First-principles data

Q: What does DFT-r2SCAN give for Y2CoZn16 [R3m, no. 160]?
A: The magnetic moment per formula unit is 0.00 μB.

Q: What does r²SCAN+U give for CrVMoO7 [R3]?
A: The net magnetic moment is 0.00 μB/formula unit.

Q: What does SOGGA11 give for MnPt4Zn [P4/mmm, no. 123] (remark: not the ground state)?
A: The net magnetic moment is 4.15 μB/formula unit.

Task: estimate the DFT-r2SCAN result for Hf3AlC2 MAX phase.
Answer: total magnetic moment 0.00 μB per formula unit

Task: estimate the r²SCAN+rVV10 result for Li3TaS4 [I-42m, no. 121].
Answer: M_tot 0.00 μB per formula unit

Q: What does DFT-PBE give for nickel oxide (NiO) [P4_2/mnm, no. 136] (remark: another spin order may be lower)?
A: The total magnetic moment is 1.84 μB per formula unit.

Q: What does r²SCAN+U give for Cu2Mg2CdNiV4O16 [C2/m]?
A: The total spin moment is 0.00 μB per formula unit.

Q: What does DFT-PBEsol give for Fe2Pt2Ni3 [I4/mmm, no. 139] (remark: another spin order may be lower)?
A: The M_tot is 7.91 μB per formula unit.